{"formula": "Cr3Si on Ge(001)", "xc": "r2SCAN meta-GGA", "interface energy [J/m^2]": 2.26}
{"formula": "SnKRbCl4", "sg": "I4mm, No. 107", "xc": "r2SCAN + SOC", "valence-band spin-splitting energy [meV]": 0.00, "valence-band spin-splitting coefficient α [eV Å]": 0.20, "conduction-band spin splitting [meV]": 10, "conduction-band spin-splitting coefficient α [eV Å]": 0.48}
{"formula": "GaZnON", "sg": "Pca21, No. 29", "case": "N-on-O antisite", "xc": "r2SCAN with HSE06 band edges", "number of unpaired electrons per defect of charge 0": 1, "number of unpaired electrons per defect of charge -1": 0.00}
{"formula": "GaIn5P2As4", "sg": "P3m1, No. 156", "case": "Si on the Ga site, sublattice concentration 1/4", "xc": "HSE12", "remark": "doubtful", "total spin magnetic moment of the cell [Bohr magnetons]": 0.000, "maximum atom-resolved spin moment [Bohr magnetons]": 0.000}
{"formula": "Mg2GeO4 (magnesium orthogermanate)", "sg": "Imma, No. 74", "xc": "r2SCAN meta-GGA", "ΔEf [eV atom⁻¹]": -2.52}
{"formula": "AuBa8As5", "sg": "I-4, No. 82", "xc": "r2SCAN+rVV10", "K/G": 1.69, "longitudinal speed of sound [km/s]": 3.21, "shear sound velocity [km/s]": 1.85, "Debye velocity [km/s]": 2.05, "Debye temperature [K]": 187, "minimum lattice thermal conductivity [W/m-K]": 0.36}
{"formula": "Am (americium)", "sg": "Fm-3m, No. 225", "xc": "r2SCAN meta-GGA", "largest spin magnetic moment in an atom-centered sphere [Bohr magnetons]": 7.01}
{"formula": "Ga12Ir6Ba", "sg": "R-3m, No. 166", "xc": "r2SCAN meta-GGA", "interband imaginary permittivity ε″ at 0.5 eV": 51, "interband imaginary permittivity ε″ at 0.75 eV": 35, "interband imaginary permittivity ε″ at 1 eV": 30, "interband imaginary permittivity ε″ at 1.25 eV": 22, "interband imaginary permittivity ε″ at 1.5 eV": 13, "interband imaginary permittivity ε″ at 2 eV": 17}
{"formula": "BeO0.61N0.26/1L-WSe2 insulator-semiconductor interface", "xc": "r2SCAN meta-GGA", "remark": "a learned potential made the glass; this method failed its lab check", "insulator mass density ρ [g cm⁻³]": 2.335, "optical permittivity of the dielectric": 3.076}
{"formula": "AlCu2PdSc4", "sg": "R-3m, No. 166", "xc": "r2SCAN meta-GGA", "shortest Sc–Cu bond length [angstrom]": 2.75, "shortest Sc–Pd bond length [angstrom]": 2.77, "shortest Sc–Al bond length [angstrom]": 2.88}
{"formula": "La2AlCrO6", "sg": "C2/m", "case": "at 600 K", "xc": "r2SCAN+U", "cubic anharmonicity of the forces at classical thermal amplitudes as a percentage of the harmonic term": 18, "four-phonon share of heat-carrying phonon scattering in per cent": 18, "100 × κC/(κP + κC)": 26}
{"formula": "Pm-3m SrTiO3 (110) with a Pnma La2TiO5 (001) overlayer", "xc": "r2SCAN+rVV10", "work of separation [J/m^2]": 1.60, "shortest interatomic distance across the interface [angstrom]": 1.92, "interface dipole (ID) [eV]": -1.52}
{"formula": "HgMg2As2", "sg": "Ibca, No. 73", "xc": "r2SCAN meta-GGA", "theoretical density [g cm⁻³]": 5.43, "signed distance to the hull of all other phases (positive above) [meV per atom]": 97, "cohesive energy (E_coh) [eV atom⁻¹]": 2.36}
{"formula": "C9H16ClNO5", "sg": "P-1, No. 2", "xc": "r2SCAN+rVV10 shifted to the HSE06 gap", "long-wavelength refractive index": 1.67, "electronic dielectric constant": 2.80, "index of refraction at 589 nm": 1.70, "optical anisotropy Δn in the long-wavelength limit": 0.168, "refractive-index anisotropy at 589 nm": 0.191, "Abbe coefficient": 31}
{"formula": "1L-MoSi2N4/Y (0001)", "xc": "r2SCAN+rVV10", "unrelaxed separation energy per unit area [J/m^2]": 0.773, "monolayer–substrate separation [angstrom]": 2.509, "contact work function [eV]": 3.168, "vacuum level shift on adding the 2D layer [eV]": 0.132}
{"formula": "In2AgY3", "sg": "P4/mmm, No. 123", "xc": "r2SCAN meta-GGA", "stiffness coefficient c11 [GPa]": 91.5, "stiffness coefficient c12 [GPa]": 47.1, "stiffness coefficient c13 [GPa]": 55.2, "stiffness coefficient c33 [GPa]": 91.3, "stiffness coefficient c44 [GPa]": 45.0, "stiffness coefficient c66 [GPa]": 42.1}
{"formula": "InGa3PSb2As", "sg": "Pmm2", "case": "-3% uniaxial strain along [001], other dimensions held", "xc": "SevenNet-l3i5 (machine-learned potential)", "frequency of the lowest Γ-point optical mode (negative values denote imaginary frequencies) [cm-1]": 56.87}
{"formula": "Al2BaTe4", "sg": "P4/nbm, No. 125", "case": "Ni on the Al site, on the 2c site with fractional coordinates (0.75, 0.25, 0)", "xc": "r2SCAN+rVV10 with HSE06 band edges", "number of unpaired electrons per defect of charge 0": 3, "number of unpaired electrons per defect of charge -1": 2}
{"formula": "Ta66N34 glass", "xc": "r2SCAN meta-GGA", "remark": "a learned potential made the glass; some cells are partly ordered; not converged", "thermopower at 300 K [μV/K]": -1.8}
{"formula": "Mo4SrBa3O16", "sg": "P1, No. 1", "xc": "r2SCAN meta-GGA", "conduction-band Fröhlich electron–phonon coupling constant": 6.44, "Fröhlich electron-phonon coupling parameter for holes": 7.94, "average longitudinal optical (LO) phonon energy [meV]": 41}
{"formula": "ScLa3Ba3Te8", "sg": "R-3m, No. 166", "xc": "r2SCAN+rVV10", "mean atomic volume [Å^3/atom]": 39.0}
{"formula": "Ca2MnNi4Ge3", "sg": "P-4m2", "xc": "r2SCAN meta-GGA", "largest spin magnetic moment in an atom-centered sphere [Bohr magnetons]": 3.66}
{"formula": "Ni9Zr2Ca", "sg": "R-3m, No. 166", "xc": "r2SCAN meta-GGA", "calculated band gap Eg [eV]": 0.00}
{"formula": "TaPd2Ag", "sg": "P4/mmm", "xc": "r2SCAN meta-GGA", "reflectance at 450 nm [%]": 45, "reflectance at 550 nm [%]": 57, "reflectance at 633 nm [%]": 60, "reflectance at 650 nm [%]": 62}
{"formula": "C16H12O2S2", "sg": "P21/c, No. 14", "xc": "HSE06 hybrid DFT", "calculated band gap Eg [eV]": 3.41}
{"formula": "CH8CuN2O5P2", "sg": "C2/c, No. 15", "xc": "r2SCAN+rVV10 shifted to the HSE06 gap", "RI at 589 nm (39° from the c axis)": 1.61, "index of refraction for b-polarized light (589 nm)": 1.66, "n (λ = 589 nm, E at 48° to a)": 1.66}
{"formula": "Mo2Nb4Ti3", "sg": "C2/m, No. 12", "xc": "r2SCAN meta-GGA", "color coordinate L*": 82, "CIELAB red-green coordinate a*": 0.00, "b* value": 4, "CIE 1976 a,b chroma": 4}
{"formula": "Ni5Pd3Ag2", "sg": "C2", "xc": "GGA-PBEsol", "remark": "doubtful: it relaxed to a cell whose proportions differ from the given one's by over 8%", "near-Fermi-level density of states (DOS, window half-width ≈ 0.4 eV) [states/eV per atom]": 1.421, "spin polarisation in the vicinity of the Fermi level [%]": -55.72, "Hill-averaged shear modulus GH [GPa]": 65.38, "E_VRH [GPa]": 175.5, "maximum zone-centre vibrational frequency of the computational cell [cm-1]": 267.8, "maximum atom-resolved spin moment [Bohr magnetons]": 0.731}
{"formula": "NaAlF4 (sodium aluminum tetrafluoride)", "sg": "Cmcm, No. 63", "case": "(001) slab, half a layer of F termination above NaAlF, from the bulk band edges", "xc": "r2SCAN meta-GGA", "valence band maximum below the vacuum level [eV]": 10.27}
{"formula": "Zn3Pd2", "sg": "R-3m, No. 166", "xc": "r2SCAN meta-GGA", "reflectance at 450 nm [%]": 50, "reflectance at 550 nm [%]": 66, "reflectance at 633 nm [%]": 70, "reflectance at 650 nm [%]": 70}
{"formula": "Pr2Zr2O5S2", "sg": "I4/mmm", "xc": "TASK", "maximum atom-resolved spin moment [Bohr magnetons]": 1.840}
{"formula": "amorphous Zr69Si25Hf6 oxide", "xc": "r2SCAN meta-GGA", "remark": "a learned potential made the glass", "static relative permittivity εr": 17.726}